[r2SCAN] Sr3Si4P6 (001) [P21/m], outermost layer 2 P, subsurface Sr, from the bulk band edges: surface ionization potential (IP) = 4.66 eV
[r²SCAN+rVV10] SnGeSe2 (010) [P21/c]: surface ionization potential (IP) = 4.82 eV
[HSE12] CsKNa2Te2 (10-10) [P-3m1], 13.9 Å film: surface ionization potential (IP) = 4.61 eV
[HSE06] Li2AcBS4 (100) [I-42m], 15.8 Å film: surface ionization potential (IP) = 6.63 eV
[PBEsol] divanadium trioxide (11-20) [R-3], 7.2 Å film: surface ionization potential (IP) = 4.37 eV
[r²SCAN+rVV10] Cs2SiAs2 [Ibam], (110) surface, ending in Cs over As, from the bulk band edges (remark: The ionisation energy lies outside the usual range, so it may be wrong): surface ionization potential (IP) = 1.58 eV
[r²SCAN+rVV10] ditin trisulfide (10-1) [P21/m], outermost layer SnS, subsurface S, from the bulk band edges: surface ionization potential (IP) = 5.41 eV [measured: Sn2S3 (Pnma): surface ionisation energy 4.66 eV (single crystal, 300 K, XPS)]
[r2SCAN] vanadium(V) sulfide (100) [Fdd2]: surface ionization potential (IP) = 6.54 eV
[r²SCAN+rVV10] C5H9CdClN2S3 (-111) [P-1], outermost layer 3 H, subsurface H, from the bulk band edges: surface ionization potential (IP) = 6.19 eV
[HSE06] La2NiO4 [Cmce], (010) surface, ending in O over La, from the bulk band edges: surface ionization potential (IP) = 3.97 eV
[HSE06] Ba2ScGaO5 [Imma], (011) surface, ending in half a plane of Sc over O, from the bulk band edges: surface ionization potential (IP) = 4.31 eV
[HSE06] Ba7CaIr2O12 (01-12) [R32], outermost layer 2 Ba (out of Ba3Ca), subsurface O, from the bulk band edges (remark: The ionisation energy lies outside the usual range, so it may be wrong): surface ionization potential (IP) = 1.91 eV